amorphous 73.4SnO2-15.2In2O3-11.4Ga2O3 (mol%)
functional: r²SCAN+rVV10
remark: a learned potential made the glass
mean Born charge (Ga): 3.05 e
mean Born charge (In): 3.37 e
mean Born charge (O): -2.08 e
mean Born charge (Sn): 4.04 e

FLi2O2Sc (Pmmn)
functional: r²SCAN+SOC
valence spin splitting: 0.00 meV
valence spin splitting coefficient α: 0.00 eV Å
conduction spin splitting: 0.00 meV
conduction spin splitting coefficient α: 0.00 eV Å

dehydroxylated pyrophyllite (Al2O11Si4) (P-1), oxygen vacancy (V_O), 1a site (0, 0, 0), most favorable growth conditions for the defect
functional: r²SCAN+rVV10 with HSE06 band edges
formation energy with Fermi level in mid gap: 1.38 eV

NbWPt14 (P4/mmm)
functional: r²SCAN
plasma frequency: 4.45 eV
rms Fermi velocity: 3.84 ×10⁵ m/s
resistivity times mean free path: 10.9 ×10⁻¹⁶ Ω m²
lowest plasma frequency: 3.06 eV
highest plasma frequency: 5.00 eV
resistivity times mean free path along best axis: 9.13 ×10⁻¹⁶ Ω m²

ordered MgAsS2Br0.5Cl0.5 (Cm), with the lattice vectors of Mg2Sb2S4BrCl
functional: r²SCAN
mean distance to the nearest neighbour: 2.409 Å
mean distance from the As site to its first shell of neighbours: 2.551 Å

monoclinic HfO2 (P21/c), N on O's site next to Sn on Hf's site
functional: HSE
remark: the host may rearrange around N_O–Sn_Hf(+5); shallow levels aren't counted
highest stable charge: 5 e

monoclinic lutetium oxide fluoride
functional: HSE06+BSE
refractive index at 589 nm with excitons: 1.811

α-trisilicon tetranitride (P31c), substitutional boron impurity at the silicon site (B_Si), growth environment most conducive to this defect, lattice site 6c (0.09, 0.83, 0.29)
functional: r²SCAN with HSE06 band edges
formation energy with Fermi level at valence band top (charge 0): 3.00 eV
formation energy with Fermi level at valence band top (charge -1): 4.27 eV

MgZnSe2 (R3m), Zn vacancy
functional: r²SCAN+rVV10 with HSE06 band edges
zero phonon line (electron capture at charge -1): 1.18 eV
relaxation energy (electron capture at charge -1): 0.43 eV
mean phonon energy (electron capture at charge -1): 30 meV
lower bound on the Huang Rhys factor (electron capture at charge -1): 14.4
classical barrier to nonradiative capture (electron capture at charge -1): 0.33 eV
emission peak if radiative (electron capture at charge -1): 0.75 eV

CuMgP (001) surface (P4/nmm), 6.1 Å thin film
functional: DFT-LDA
surface electron affinity: 3.35 eV

GaLaS4Sr (011) surface (P2_1/m), terminated by S over Sr, from the bulk band edges
functional: HSE
surface electron affinity: 2.95 eV

Pt5Sn (P-62m)
functional: DFT-LDA
lowest optical phonon at the zone centre (negative if imaginary): 47.39 cm⁻¹

B3Fe4 (C2/c)
functional: r²SCAN
log moment slope with log volume: 1.28
hydrostatic bulk modulus: 218 GPa

Bi2CuKS4 (Cmc2_1), potassium-on-bismuth antisite (K_Bi), 4a site (0, 0.38, 0.83), most favorable growth conditions for the defect
functional: r²SCAN with HSE06 band edges
remark: further charges may be stable
formation energy with Fermi level in mid gap: 1.04 eV

CoPt2Ni3 (P-3m1), (10-10) surface, 4.6 Å film
functional: DFT-LDA
net moment: 0.81 μB/atom

CuIrPt6 (I4/mmm)
functional: r²SCAN
remark: metallic, and in good metals electrons carry most of the heat
bulk over shear modulus: 3.12
longitudinal sound speed: 4.37 km/s
transverse sound speed: 2.07 km/s
mean sound speed: 2.33 km/s
Debye temperature: 283 K
minimum lattice thermal conductivity: 0.79 W/(m K)

Ba2MoO6Th (I4/m)
functional: HSE
sizes of the largest moments within atomic spheres (Mo): 1.08 μB

FeTi3Te6 (R-3)
functional: r²SCAN
nearest neighbours (Fe–Te): 2.78 Å
nearest neighbours (Ti–Te): 2.78 Å

H6I2Ni (C2/m)
functional: r²SCAN+rVV10
energy of formation: -0.02 eV/atom

Ge5Si3Sn4 (Cm), substitutional gallium impurity at the tin site (Ga_Sn) (site 2 of 4), dopant: Ga, 12.5%
functional: GGA-PBEsol
density of states within about 0.4 eV of the Fermi level: 0.136 states/eV per atom

C15H16AgN3O3S (P-1)
functional: r²SCAN+rVV10 shifted to the HSE06 gap
onset of direct absorption at 1 per μm: 3.73 eV
calculated onset above band gap: 0.03 eV
onset of direct absorption at 10 per μm: 3.82 eV
direct absorption at 589 nm: 0.00 per μm
efficiency of an ideal solar cell 0.5 μm thick by direct absorption: 0.5 %

Ac6BiO12 (R-3)
functional: r²SCAN
states at the Fermi level: 0.56 per eV per atom

F7HK2Ti (P2_1/m)
functional: r²SCAN
strongest infrared line: 3262 cm-1
strongest infrared line's intensity: 1872 km/mol
total infrared intensity: 5047 km/mol
highest polar longitudinal frequency: 3305 cm-1

full-Heusler Pd2ScSn (110) surface, 11.5 Å thin film
functional: r²SCAN+SOC
surface energy: 1.20 J/m2